Simulation summary

Within Boltzmann equation in r2SCAN, with Pt's mass set to 72.6, CaCl2-type platinum dioxide (temperature: 300, grain: 20, mass of: Pt, mass: 72.6) is found to have a share of κ_lat due to interband phonon tunnelling at 300 K (r2SCAN, Boltzmann equation, mass substitution on one element) of 0.0 %, a 4-phonon to total scattering rate ratio τ_4ph⁻¹/τ_tot⁻¹ for heat-carrying modes with one element's mass rescaled (phonon BTE, r2SCAN, 300 K) of 2 %, a Λ_50 at 300 K (phonon BTE, r2SCAN, mass of one element changed) of 93.6 nm and an average lattice thermal conductivity at 300 K for a grain size of 20 nm (BTE, r2SCAN, atomic mass of one element modified) of 19.81 W/(m K).